Task: estimate the Meep, on r2SCAN with the gap of HSE06 result for TaNb2VIr4Ge4 (space group I-42m).
Answer: WGP extinction ratio at 365 nm 57.2 dB and optical transmission through the wire-grid polarizer (WGP) at 365 nm 59 %